Simulation summary

- Sr4BiNTe (space group I4mm), valence-band holes: HSE06 with spin–orbit coupling Seebeck coefficient at 600 K (doping 1e+18 per cm³) 497 μV/K, Seebeck coefficient at 600 K (doping 1e+19 per cm³) 304 μV/K, Seebeck coefficient at 600 K (doping 1e+20 per cm³) 146 μV/K, Seebeck coefficient at 600 K (doping 1e+21 per cm³) 44 μV/K
- GaSe2 (space group P1), valence-band holes: HSE06 with spin–orbit coupling Seebeck coefficient at 600 K (doping 1e+18 per cm³) 670 μV/K, Seebeck coefficient at 600 K (doping 1e+19 per cm³) 472 μV/K, Seebeck coefficient at 600 K (doping 1e+20 per cm³) 277 μV/K, Seebeck coefficient at 600 K (doping 1e+21 per cm³) 104 μV/K
- B20 PtGa, valence-band holes: HSE06 with spin–orbit coupling Seebeck coefficient at 600 K (doping 1e+18 per cm³) 31 μV/K, Seebeck coefficient at 600 K (doping 1e+19 per cm³) 31 μV/K, Seebeck coefficient at 600 K (doping 1e+20 per cm³) 31 μV/K, Seebeck coefficient at 600 K (doping 1e+21 per cm³) 30 μV/K
- TaSiAs (space group P4/nmm), electrons in the conduction band: HSE06 with spin–orbit coupling Seebeck coefficient at 600 K (doping 1e+18 per cm³) 2 μV/K, Seebeck coefficient at 600 K (doping 1e+19 per cm³) 1 μV/K, Seebeck coefficient at 600 K (doping 1e+20 per cm³) 0 μV/K, Seebeck coefficient at 600 K (doping 1e+21 per cm³) -16 μV/K
- KCaBe2(BO3)2F (space group P-31c), electrons in the conduction band: r2SCAN with spin–orbit coupling Seebeck coefficient at 600 K (doping 1e+18 per cm³) -518 μV/K, Seebeck coefficient at 600 K (doping 1e+19 per cm³) -322 μV/K, Seebeck coefficient at 600 K (doping 1e+20 per cm³) -146 μV/K
- davidlloydite (Zn3(AsO4)2·4H2O), electrons in the conduction band: r2SCAN with spin–orbit coupling Seebeck coefficient at 600 K (doping 1e+18 per cm³) -475 μV/K, Seebeck coefficient at 600 K (doping 1e+19 per cm³) -280 μV/K, Seebeck coefficient at 600 K (doping 1e+20 per cm³) -111 μV/K
- BaSiTe3 (space group P-1), holes: r2SCAN with spin–orbit coupling (remark: The undoped crystal's own electrons and holes change the coefficient by 10 μV/K or more up to 10¹⁸ per cm³ at 900 K, and the second set's often at heavier doping and lower temperature too. Those values hang on the gap, and on giving electrons and holes the same relaxation time. r2SCAN usually makes a gap too narrow. HSE06 gives these bands a gap of 1.43 eV) Seebeck coefficient at 600 K (doping 1e+18 per cm³) 630 μV/K, Seebeck coefficient at 600 K (doping 1e+19 per cm³) 433 μV/K, Seebeck coefficient at 600 K (doping 1e+20 per cm³) 244 μV/K, Seebeck coefficient at 600 K (doping 1e+21 per cm³) 82 μV/K
- Ca2ZnF6 (space group P21/c), electrons in the conduction band: HSE06 with spin–orbit coupling Seebeck coefficient at 600 K (doping 1e+18 per cm³) -511 μV/K, Seebeck coefficient at 600 K (doping 1e+19 per cm³) -315 μV/K, Seebeck coefficient at 600 K (doping 1e+20 per cm³) -136 μV/K
- Rb2(OH)Br (space group P21/m), holes: r2SCAN with spin–orbit coupling (remark: The holes are so heavy that they may hop rather than move in bands, which the calculation assumes) Seebeck coefficient at 600 K (doping 1e+18 per cm³) 888 μV/K, Seebeck coefficient at 600 K (doping 1e+19 per cm³) 690 μV/K, Seebeck coefficient at 600 K (doping 1e+20 per cm³) 491 μV/K, Seebeck coefficient at 600 K (doping 1e+21 per cm³) 292 μV/K
- CuSbS3 (space group R-3), valence-band holes: HSE06 with spin–orbit coupling Seebeck coefficient at 600 K (doping 1e+18 per cm³) 713 μV/K, Seebeck coefficient at 600 K (doping 1e+19 per cm³) 515 μV/K, Seebeck coefficient at 600 K (doping 1e+20 per cm³) 318 μV/K, Seebeck coefficient at 600 K (doping 1e+21 per cm³) 125 μV/K
- hexagonal Li3P (space group P63/mmc), electrons in the conduction band: HSE06 with spin–orbit coupling Seebeck coefficient at 600 K (doping 1e+18 per cm³) -489 μV/K, Seebeck coefficient at 600 K (doping 1e+19 per cm³) -294 μV/K, Seebeck coefficient at 600 K (doping 1e+20 per cm³) -121 μV/K
- Sr3Ge2N2 (space group P21/m), electrons in the conduction band: HSE06 with spin–orbit coupling Seebeck coefficient at 600 K (doping 1e+18 per cm³) -5 μV/K, Seebeck coefficient at 600 K (doping 1e+19 per cm³) -5 μV/K, Seebeck coefficient at 600 K (doping 1e+20 per cm³) -5 μV/K, Seebeck coefficient at 600 K (doping 1e+21 per cm³) -3 μV/K